Computed values

NiPtBi (#164)
functional: r²SCAN+rVV10
electrons per atom (filled shells, Ni 3d): 8.8
band centre from the Fermi level (filled shells, Ni 3d): -1.64 eV
electrons per atom (filled shells, Pt 5d): 9.0
band centre from the Fermi level (filled shells, Pt 5d): -3.59 eV
electrons per atom (filled shells, Bi 6s): 1.9
band centre from the Fermi level (filled shells, Bi 6s): -10.95 eV

Ag3Zn2In (Pmmn)
functional: DFT (r2SCAN)
electrons per atom (filled shells, Ag 4d): 9.8
band centre from the Fermi level (filled shells, Ag 4d): -5.22 eV
electrons per atom (filled shells, Zn 3d): 10
band centre from the Fermi level (filled shells, Zn 3d): -7.81 eV
electrons per atom (filled shells, In 5s): 1.5
band centre from the Fermi level (filled shells, In 5s): -6.03 eV

CsCdInTe3 (#15)
functional: r²SCAN+rVV10
electrons per atom (filled shells, Cs 5p): 6.0
band centre from the valence band top (filled shells, Cs 5p): -8.37 eV
electrons per atom (filled shells, Cd 4d): 10
band centre from the valence band top (filled shells, Cd 4d): -8.07 eV
electrons per atom (filled shells, In 5s): 1.1
band centre from the valence band top (filled shells, In 5s): -5.60 eV

Sc2MnSi3 (#194)
functional: DFT (r2SCAN)
electrons per atom (filled shells, Sc 3d): 2.0
band centre from the Fermi level (filled shells, Sc 3d): -2.25 eV
electrons per atom (filled shells, Mn 3d): 6.0
band centre from the Fermi level (filled shells, Mn 3d): -2.29 eV
electrons per atom (filled shells, Si 3p): 3.0
band centre from the Fermi level (filled shells, Si 3p): -4.36 eV

potassium Kurrol's salt (KPO3)
functional: DFT (r2SCAN)
electrons per atom (filled shells, K 3p): 6.0
band centre from the valence band top (filled shells, K 3p): -10.58 eV
electrons per atom (filled shells, P 3p): 1.2
band centre from the valence band top (filled shells, P 3p): -5.12 eV
electrons per atom (filled shells, O 2p): 5.0
band centre from the valence band top (filled shells, O 2p): -2.43 eV

La3ON2 (#164)
functional: DFT (r2SCAN)
electrons per atom (filled shells, La 5d): 1.5
band centre from the Fermi level (filled shells, La 5d): -2.87 eV
electrons per atom (filled shells, La 4f): 0.2
band centre from the Fermi level (filled shells, La 4f): -2.76 eV
electrons per atom (filled shells, N 2p): 3.9
band centre from the Fermi level (filled shells, N 2p): -2.71 eV

La2Pd4Pt2P (#139)
functional: DFT (r2SCAN)
electrons per atom (filled shells, Pt 5d): 8.9
band centre from the Fermi level (filled shells, Pt 5d): -3.70 eV
electrons per atom (filled shells, P 3p): 3.6
band centre from the Fermi level (filled shells, P 3p): -5.35 eV

Ba2LuAlSe5 (P-1)
functional: r²SCAN+rVV10
electrons per atom (filled shells, Ba 5p): 6.0
band centre from the valence band top (filled shells, Ba 5p): -12.33 eV
electrons per atom (filled shells, Lu 5d): 1.8
electrons per atom (filled shells, Lu 4f): 14
band centre from the valence band top (filled shells, Lu 4f): -4.27 eV
electrons per atom (filled shells, Al 3p): 1.8

TlHgIrF6 (P-31c)
functional: DFT (r2SCAN)
electrons per atom (filled shells, Tl 6s): 1.9
band centre from the valence band top (filled shells, Tl 6s): -3.26 eV
electrons per atom (filled shells, Tl 6p): 0.3
band centre from the valence band top (filled shells, Tl 6p): -5.21 eV
electrons per atom (filled shells, Hg 5d): 9.9
band centre from the valence band top (filled shells, Hg 5d): -6.00 eV

BaTe3O8 (#15)
functional: DFT (r2SCAN)
electrons per atom (filled shells, Ba 5p): 5.9
band centre from the valence band top (filled shells, Ba 5p): -9.84 eV
electrons per atom (filled shells, Te 5s): 1.2
band centre from the valence band top (filled shells, Te 5s): -8.56 eV
electrons per atom (filled shells, Te 5p): 1.7
band centre from the valence band top (filled shells, Te 5p): -4.44 eV

Zr6ZnN (#2)
functional: DFT (r2SCAN)
electrons per atom (filled shells, Zr 4d): 3.0
band centre from the Fermi level (filled shells, Zr 4d): -1.54 eV
electrons per atom (filled shells, Zn 3d): 9.9
band centre from the Fermi level (filled shells, Zn 3d): -7.25 eV
electrons per atom (filled shells, N 2p): 4.1
band centre from the Fermi level (filled shells, N 2p): -4.84 eV

Sc6Co5Ru (#71)
functional: DFT (r2SCAN)
electrons per atom (filled shells, Sc 3d): 2.0
band centre from the Fermi level (filled shells, Sc 3d): -1.64 eV
electrons per atom (filled shells, Co 3d): 7.9
band centre from the Fermi level (filled shells, Co 3d): -1.55 eV
electrons per atom (filled shells, Ru 4d): 7.6
band centre from the Fermi level (filled shells, Ru 4d): -1.84 eV

C16H13IOSe (P-1)
functional: r²SCAN+rVV10
electrons per atom (filled shells, C 2p): 2.8
band centre from the valence band top (filled shells, C 2p): -5.09 eV
electrons per atom (filled shells, H 1s): 0.7
band centre from the valence band top (filled shells, H 1s): -5.89 eV
electrons per atom (filled shells, O 2p): 4.2
band centre from the valence band top (filled shells, O 2p): -5.04 eV

YScAsTe (#160)
functional: r²SCAN+rVV10
electrons per atom (filled shells, Y 4d): 2.1
electrons per atom (filled shells, Sc 3d): 1.8
band centre from the Fermi level (filled shells, Sc 3d): -2.74 eV
electrons per atom (filled shells, As 4s): 1.5
band centre from the Fermi level (filled shells, As 4s): -11.23 eV
electrons per atom (filled shells, As 4p): 4.0

Ba7Al(BO3)6 (#148)
functional: DFT (r2SCAN)
electrons per atom (filled shells, O 2p): 5.1
band centre from the Fermi level (filled shells, O 2p): -2.34 eV

DyFe2SiC (#63)
functional: DFT (r2SCAN)
electrons per atom (filled shells, Dy 5d): 2.2
electrons per atom (filled shells, Fe 3d): 6.8
band centre from the Fermi level (filled shells, Fe 3d): -2.76 eV
electrons per atom (filled shells, Si 3p): 3.1
band centre from the Fermi level (filled shells, Si 3p): -3.75 eV
electrons per atom (filled shells, C 2p): 3.3

TaW4Mo (P21/m)
functional: DFT (r2SCAN)
electrons per atom (filled shells, Ta 5d): 3.9
band centre from the Fermi level (filled shells, Ta 5d): -2.58 eV
electrons per atom (filled shells, W 5d): 4.9
band centre from the Fermi level (filled shells, W 5d): -2.93 eV
electrons per atom (filled shells, Mo 4d): 5.3
band centre from the Fermi level (filled shells, Mo 4d): -2.62 eV

C28H12F4I2N2 (#2)
functional: r²SCAN+rVV10
electrons per atom (filled shells, I 5p): 4.8
band centre from the valence band top (filled shells, I 5p): -1.66 eV
electrons per atom (filled shells, F 2p): 5.2
band centre from the valence band top (filled shells, F 2p): -6.41 eV

LaUZn2Sb2O2 (#99)
functional: DFT (r2SCAN)
electrons per atom (filled shells, La 5d): 1.4
band centre from the valence band top (filled shells, La 5d): -5.05 eV
electrons per atom (filled shells, La 4f): 0.2
band centre from the valence band top (filled shells, La 4f): -3.81 eV
electrons per atom (filled shells, U 6d): 1.6
band centre from the valence band top (filled shells, U 6d): -5.06 eV

Zr2RuGe2 (#12)
functional: DFT (r2SCAN)
electrons per atom (filled shells, Zr 4d): 3.0
band centre from the Fermi level (filled shells, Zr 4d): -2.20 eV
electrons per atom (filled shells, Ru 4d): 7.4
band centre from the Fermi level (filled shells, Ru 4d): -2.66 eV
electrons per atom (filled shells, Ge 4s): 1.3
band centre from the Fermi level (filled shells, Ge 4s): -9.43 eV

La3Si2 (#71)
functional: DFT (r2SCAN)
electrons per atom (filled shells, La 5d): 2.2
band centre from the Fermi level (filled shells, La 5d): -1.61 eV
electrons per atom (filled shells, La 4f): 0.1
band centre from the Fermi level (filled shells, La 4f): -1.23 eV
electrons per atom (filled shells, Si 3p): 2.9
band centre from the Fermi level (filled shells, Si 3p): -2.11 eV

Hg2TeO4 (#15)
functional: r²SCAN+rVV10
electrons per atom (filled shells, O 2p): 5.0
band centre from the valence band top (filled shells, O 2p): -3.03 eV

CoBPO4(OH)2 (#152)
functional: r²SCAN+U
electrons per atom (filled shells, Co 3d): 7.2
band centre from the valence band top (filled shells, Co 3d): -2.06 eV
electrons per atom (filled shells, H 1s): 0.3
band centre from the valence band top (filled shells, H 1s): -7.21 eV
electrons per atom (filled shells, B 2p): 1.1
band centre from the valence band top (filled shells, B 2p): -6.96 eV

CeMoO4Br (#7)
functional: r²SCAN+U
electrons per atom (filled shells, O 2p): 4.7
band centre from the valence band top (filled shells, O 2p): -4.40 eV
electrons per atom (filled shells, Br 4p): 5.4
band centre from the valence band top (filled shells, Br 4p): -2.41 eV

GeOF2 (Pnna)
functional: r²SCAN+rVV10
electrons per atom (filled shells, F 2p): 5.5
band centre from the valence band top (filled shells, F 2p): -2.45 eV

BaMgHF3 (#63)
functional: DFT (r2SCAN)
electrons per atom (filled shells, Ba 5p): 5.9
band centre from the valence band top (filled shells, Ba 5p): -10.84 eV
electrons per atom (filled shells, H 1s): 1.7
band centre from the valence band top (filled shells, H 1s): -1.06 eV
electrons per atom (filled shells, F 2p): 5.8
band centre from the valence band top (filled shells, F 2p): -3.58 eV

La9AlGe3S21 (R3)
functional: DFT (r2SCAN)
electrons per atom (filled shells, Ge 4p): 2.2
electrons per atom (filled shells, S 3p): 4.7
band centre from the valence band top (filled shells, S 3p): -1.94 eV

EuPt2H6 (#123)
functional: DFT (r2SCAN)
electrons per atom (filled shells, H 1s): 1.1
band centre from the Fermi level (filled shells, H 1s): -6.17 eV

Rb2LiPuF6 (#225)
functional: r²SCAN+U
electrons per atom (filled shells, F 2p): 5.6
band centre from the valence band top (filled shells, F 2p): -5.04 eV

LaAg4In8 (I4/mmm)
functional: DFT (r2SCAN)
electrons per atom (filled shells, In 5s): 1.2
band centre from the Fermi level (filled shells, In 5s): -5.61 eV
electrons per atom (filled shells, In 5p): 2.1
band centre from the Fermi level (filled shells, In 5p): -3.58 eV

chalcopyrite zinc tin nitride (#122)
functional: DFT (r2SCAN)
electrons per atom (filled shells, N 2p): 4.5
band centre from the valence band top (filled shells, N 2p): -2.93 eV

Y6PtAs2Se3 (#12)
functional: DFT (r2SCAN)
electrons per atom (filled shells, Y 4d): 2.0
electrons per atom (filled shells, Pt 5d): 9.0
band centre from the Fermi level (filled shells, Pt 5d): -3.68 eV
electrons per atom (filled shells, As 4s): 1.5
band centre from the Fermi level (filled shells, As 4s): -11.27 eV
electrons per atom (filled shells, As 4p): 4.0